GeSbSe (space group Pnna), at 300 K / r²SCAN+rVV10 / median phonon group velocity (heat-carrying modes, κ_max direction): 1.3 km s⁻¹ / median relaxation time of heat-carrying phonons along the highest-κ direction: 29 ps
AlSiAsSe (space group P3m1, trigonal), at 300 kelvin / r²SCAN+rVV10 / v_median of heat carriers along the axis of smallest κ: 1.3 km s⁻¹ / median lifetime of phonons carrying heat along the worst-conducting direction: 77 ps
MgNb2S4 (space group Pnnm), at 600 K / DFT-r2SCAN / median phonon group velocity (heat-carrying modes, κ_max direction): 2.8 km s⁻¹ / median relaxation time of heat-carrying phonons along the highest-κ direction: 5.4 ps
Y2CaTe4 (space group P2/m, monoclinic), at 300 kelvin / r²SCAN+rVV10 / v_median of heat carriers along the axis of smallest κ: 1.0 km s⁻¹ / median lifetime of phonons carrying heat along the worst-conducting direction: 18 ps
Th3P4-type Zr3N4, at 600 kelvin / DFT-r2SCAN / thermal-conductivity-weighted median phonon group velocity: 2.7 km s⁻¹
Ta2SrO6 (space group C2/m, monoclinic), at 300 kelvin / DFT-r2SCAN / median phonon group velocity (heat-carrying modes, κ_max direction): 2.2 km s⁻¹ / median relaxation time of heat-carrying phonons along the highest-κ direction: 11 ps
Ni4MgO8 (space group R-3m, rhombohedral), at 300 kelvin / r²SCAN+U / v_median of heat carriers along the axis of smallest κ: 2.6 km s⁻¹ / median lifetime of phonons carrying heat along the worst-conducting direction: 32 ps
PtRb2C2 (space group P-3m1, trigonal), at 300 kelvin / DFT-r2SCAN / median phonon group velocity (heat-carrying modes, κ_max direction): 6.3 km s⁻¹ / median relaxation time of heat-carrying phonons along the highest-κ direction: 2.6 ps
ZnCuLa2As2O2 (space group P-4m2, tetragonal), at 600 kelvin / DFT-r2SCAN / v_median of heat carriers along the axis of smallest κ: 1.7 km s⁻¹ / median lifetime of phonons carrying heat along the worst-conducting direction: 12 ps
ZnErRbTe3 (space group Cmcm, orthorhombic), at 300 kelvin / r²SCAN+rVV10 / median phonon group velocity (heat-carrying modes, κ_max direction): 1.2 km s⁻¹ / median relaxation time of heat-carrying phonons along the highest-κ direction: 11 ps
UNCl (space group P4/nmm, tetragonal), at 600 kelvin / DFT-r2SCAN / v_median of heat carriers along the axis of smallest κ: 1.0 km s⁻¹ / median lifetime of phonons carrying heat along the worst-conducting direction: 7.7 ps
UVO5 (space group Pbcm), at 300 K / r²SCAN+U / v_median of heat carriers along the axis of smallest κ: 2.0 km s⁻¹ / median lifetime of phonons carrying heat along the worst-conducting direction: 8.7 ps
SnPtO4 (space group I41md, tetragonal), at 300 kelvin / DFT-r2SCAN / thermal-conductivity-weighted median phonon group velocity: 3.3 km s⁻¹
Ta2La2BaN6 (space group I4/mmm, tetragonal), at 300 kelvin / DFT-r2SCAN / v_median of heat carriers along the axis of smallest κ: 1.7 km s⁻¹ / median lifetime of phonons carrying heat along the worst-conducting direction: 14 ps
Sr2Sb2O5 (space group Pnma, orthorhombic), at 600 kelvin / DFT-r2SCAN / median phonon group velocity (heat-carrying modes, κ_max direction): 1.9 km s⁻¹ / median relaxation time of heat-carrying phonons along the highest-κ direction: 7.0 ps
AuTe2S (space group P-1), at 300 K / r²SCAN+rVV10 / median phonon group velocity (heat-carrying modes, κ_max direction): 1.2 km s⁻¹ / median relaxation time of heat-carrying phonons along the highest-κ direction: 7.1 ps
2H-MoSe2, at 300 kelvin / r²SCAN+rVV10 / v_median of heat carriers along the axis of smallest κ: 1.3 km s⁻¹ / median lifetime of phonons carrying heat along the worst-conducting direction: 94 ps
Ca6CoC2N7 (space group P21212, orthorhombic), at 600 kelvin / DFT-r2SCAN / v_median of heat carriers along the axis of smallest κ: 2.1 km s⁻¹
La2OSe2 (space group Pnma), at 300 K / r²SCAN+rVV10 / v_median of heat carriers along the axis of smallest κ: 1.1 km s⁻¹ / median lifetime of phonons carrying heat along the worst-conducting direction: 23 ps
LaAu2S4O16 (space group C2/m, monoclinic), at 300 kelvin / DFT-r2SCAN / median phonon group velocity (heat-carrying modes, κ_max direction): 1.6 km s⁻¹ / median relaxation time of heat-carrying phonons along the highest-κ direction: 6.2 ps
AlSiAsS (space group P3m1), at 600 K / r²SCAN+rVV10 / median phonon group velocity (heat-carrying modes, κ_max direction): 2.8 km s⁻¹ / median relaxation time of heat-carrying phonons along the highest-κ direction: 20 ps
MgSrH4 (space group Cmc21, orthorhombic), at 300 kelvin / DFT-r2SCAN / v_median of heat carriers along the axis of smallest κ: 2.8 km s⁻¹ / median lifetime of phonons carrying heat along the worst-conducting direction: 17 ps
PtBaO3 (space group P63mc, hexagonal), at 300 kelvin / DFT-r2SCAN / v_median of heat carriers along the axis of smallest κ: 1.5 km s⁻¹ / median lifetime of phonons carrying heat along the worst-conducting direction: 8.5 ps
AlNaTe2 (space group I4/mcm, tetragonal), at 300 kelvin / r²SCAN+rVV10 / v_median of heat carriers along the axis of smallest κ: 1.1 km s⁻¹ / median lifetime of phonons carrying heat along the worst-conducting direction: 3.2 ps